Computed values

We ran r2SCAN meta-GGA on a HfSn/AlGaSb₂ (110) stack and found that its interfacial energy per unit area (γ_int) is 1.03 J/m².
When a NiSi/InGaP₂ (110) stack is calculated with r2SCAN meta-GGA, the interfacial energy per unit area (γ_int) is 1.13 J/m².
We ran r2SCAN meta-GGA on a MoIr/c-BN (001) stack and found that its interfacial energy per unit area (γ_int) is 4.01 J/m².
We ran r2SCAN meta-GGA on YC2 on Si(111) and found that its interfacial energy per unit area (γ_int) is 0.06 J/m².
We ran r2SCAN meta-GGA on HfNi2Ga on In2AsP(110) and found that its interfacial energy per unit area (γ_int) is 0.42 J/m².
We ran r2SCAN meta-GGA on a W/GaSb (001) stack and found that its interfacial energy per unit area (γ_int) is 1.92 J/m².
We ran r2SCAN meta-GGA on W on BAs(001) and found that its interfacial energy per unit area (γ_int) is 2.10 J/m².
We ran r2SCAN meta-GGA on a NbB/4H-SiC (0001̄) stack and found that its interfacial energy per unit area (γ_int) is 2.83 J/m².
We ran r2SCAN meta-GGA on a V₃Pd/GaP (110) stack and found that its interfacial energy per unit area (γ_int) is 0.48 J/m².
We ran r2SCAN meta-GGA on a LaGa₂/Si (110) stack and found that its interfacial energy per unit area (γ_int) is 0.71 J/m².
When a TaRu/6H-SiC (0001̄) stack is calculated with r2SCAN meta-GGA, the interfacial energy per unit area (γ_int) is 1.21 J/m².
When VNi2 on GaN(000-1) is calculated with r2SCAN meta-GGA, the interfacial energy per unit area (γ_int) is 1.92 J/m².
We ran r2SCAN meta-GGA on LaB6 on SiGe(110) and found that its interfacial energy per unit area (γ_int) is 1.50 J/m².
We ran r2SCAN meta-GGA on a HfMo₂/BP (001) stack and found that its interfacial energy per unit area (γ_int) is 1.15 J/m².
When a ScGa₂/Ge (001) stack is calculated with r2SCAN meta-GGA, the interfacial energy per unit area (γ_int) is 0.48 J/m².
When an Er₃Si₅/GaSb (001) stack is calculated with r2SCAN meta-GGA, the interfacial energy per unit area (γ_int) is 0.439 J/m².